Computed values

We ran PBE+D3(BJ) on monoclinic HfZrSe₃Te [Pm] and found that its unit-cell volume (6 atoms) is 153.5 Å³.

We ran r²SCAN+rVV10 on monoclinic K₂TlCeS₄ [P2/m] and found that its unit-cell volume (Z = 1) is 212.7 Å³.

We ran DFT-PBEsol on A-type La₂O₃ and found that its unit-cell volume (5 atoms) is 79.81 Å³.

We ran r²SCAN+rVV10 on NaLi2PuBr8 [P-1] and found that its unit-cell volume is 355.3 Å³ and its number of formula units Z is 1.

When rhombohedral BiAlO3 [R3c] is calculated with DFT-r2SCAN, the unit-cell volume (hexagonal axes, Z = 6) is 333.8 Å³.

We ran DFT (LDA) on rhombohedral CdHg₂Zn₂Se₅ [R3m] and found that its unit-cell volume (hexagonal axes) is 778.0 Å³, its number of atoms in the cell is 30 and its volume per atom is 25.93 Å³.

We ran DFT-r2SCAN on triclinic Cs₂KOsO₆ [P1] and found that its unit-cell volume (10 atoms) is 243.2 Å³.

We ran DFT-r2SCAN on catangasite (Ca₃Ga₃TaSi₂O₁₄) and found that its unit-cell volume is 283.4 Å³ and its number of atoms in the cell is 23.

When Na4RuPtSb4 [C2/m] is calculated with DFT-r2SCAN, the unit-cell volume (20 atoms) is 505.7 Å³.

When NaBaBO3 [C2/m] is calculated with DFT-r2SCAN, the unit-cell volume (Z = 4) is 323.5 Å³ and the volume per atom is 13.48 Å³.

When rhombohedral SnAs₂S₂ [R3̄m] is calculated with rev-vdW-DF2, the unit-cell volume (hexagonal axes, 15 atoms) is 343.8 Å³.

When rhombohedral Al₂CS [R3m] is calculated with SevenNet-0 (machine-learned potential), the unit-cell volume (hexagonal axes) is 186.8 Å³ and the number of atoms in the cell is 12.

When orthorhombic Ni₈AlP₂ [Immm] is calculated with DFT-r2SCAN, the unit-cell volume is 238.9 Å³ and the number of formula units Z is 2.

We ran DFT-r2SCAN on YIrO4 [P21/c] and found that its unit-cell volume (Z = 4) is 290.9 Å³.

We ran DFT (LDA) on tetragonal PdPtAgZn [I4/mmm] and found that its unit-cell volume is 228.9 Å³ and its number of formula units Z is 4.

When orthorhombic SrSc₂HfO₆ [Imm2] is calculated with r²SCAN+rVV10, the unit-cell volume is 251.3 Å³, the number of formula units Z is 2 and the volume per atom is 12.56 Å³.

When monoclinic Hf₅TaN₆ [P2/m] is calculated with DFT-r2SCAN, the unit-cell volume is 136.1 Å³ and the number of atoms in the cell is 12.

We ran r²SCAN+rVV10 on monoclinic NaNiO₂ [P2₁/c] and found that its unit-cell volume (8 atoms) is 77.22 Å³.

When cubic VGe₃ [Pm3̄n] is calculated with MACE-MPA-0 (machine-learned potential), the unit-cell volume (Z = 2) is 123.9 Å³.

We ran DFT-r2SCAN on tetragonal Hf₄ZrRh [P4/mmm] and found that its unit-cell volume (Z = 1) is 123.7 Å³ and its volume per atom is 20.61 Å³.

When triclinic Ca₆Al₃GaAs₈ [P1] is calculated with DFT-PBEsol, the unit-cell volume is 425.2 Å³ and the number of atoms in the cell is 18.

When hexagonal Mn₃Pb [P6₃/mmc] is calculated with DFT-r2SCAN (remark: doubtful), the unit-cell volume is 145.8 Å³ and the number of atoms in the cell is 8.

We ran r²SCAN+D3(BJ) on monoclinic Sb₂AsS₂ [C2/m] and found that its unit-cell volume (Z = 4) is 488.7 Å³ and its volume per atom is 24.44 Å³.

When claudetite (As₂O₃) [P2₁/c] is calculated with r²SCAN+D4, the unit-cell volume is 310.6 Å³, the number of atoms in the cell is 20 and the volume per atom is 15.53 Å³.

When tetragonal Y₂O₂Te [I4/mmm] is calculated with SevenNet-0 (machine-learned potential), the unit-cell volume (10 atoms) is 197.4 Å³.

We ran PET-OMAD-S (machine-learned potential) on rock-salt TaC [Fm3̄m] and found that its unit-cell volume (Z = 4) is 87.53 Å³ and its volume per atom is 10.94 Å³.

We ran rev-vdW-DF2 on trigonal ZrTeSe [P3m1] and found that its unit-cell volume (3 atoms) is 82.89 Å³.

When Li2SrMg3 [P6/mmm] is calculated with DFT-r2SCAN, the unit-cell volume is 162.3 Å³ and the number of formula units Z is 1.

When W2GeSi3 [Cm] is calculated with PET-MAD-S 1.6 (machine-learned potential), the unit-cell volume (12 atoms) is 165.1 Å³.

We ran r²SCANh on pyrite FeS2 [Pa-3] and found that its unit-cell volume (12 atoms) is 158.8 Å³.

We ran SOGGA on Lu4Se3S [Pm-3m] and found that its unit-cell volume (8 atoms) is 164.6 Å³ and its volume per atom is 20.58 Å³.

We ran r²SCAN+D3(BJ) on cubic Ca₂SiGeO₆ [Fm3̄m] and found that its unit-cell volume is 385.5 Å³ and its number of atoms in the cell is 40.